Computed values

chlorobenzoic acid (space group P-1, triclinic) was studied in r2SCAN+rVV10, where its bandgap pressure coefficient αP equals -156 meV/GPa, its computed change in band gap per unit volumetric strain equals 1.94 eV, its computed aV (lowest direct gap) equals 1.99 eV and its bulk modulus equals 12.4 GPa.

CrMoO3 (space group R-3) was studied in r2SCAN+U, where its maximum phonon frequency equals 692 cm⁻¹, its highest zone-centre LO frequency equals 681 cm⁻¹, its average phonon frequency equals 394 cm⁻¹, its Debye temperature from the first moment of the phonon density of states equals 756 K, its maximum phonon gap equals 49 cm⁻¹ and its vibrational energy at 0 K equals 73.3 meV/atom.